First-principles data

Within r²SCAN+rVV10, chalcopyrite MgSnSb2 is found to have a cell volume V of 549.0 Å³ and a number of atoms in the cell of 16.